compound & space group & theory & result & experiment \\
\hline
ZrTi2C3 & P-3m1 & PBEsol & ρ_0 × λ (∥ c) 21.98 10⁻¹⁶ Ω m² & - \\
Al4Nb & P4/nmm & r2SCAN & mass density 4.20 g/cm3; energy above the lowest-energy combination of other phases 31 meV per atom; cohesive energy per atom 4.51 eV atom⁻¹; N(E_F) 0.18 per eV per atom & - \\
SnMg & Fm-3m & r2SCAN & mass density 4.52 g/cm3; cohesive energy per atom 2.35 eV atom⁻¹; N(E_F) 0.596 per eV per atom & - \\
MnO (manganese monoxide) & P63/mmc & r2SCAN+U+rVV10 & maximum on-site magnetic moment 4.23 μB; net magnetization 0.00 T; energy advantage of parallel spin alignment over the best alternative arrangement -94 meV per magnetic atom & MnO (Fm-3m): ordered moment 5 μB (for Mn, neutron diffraction) \\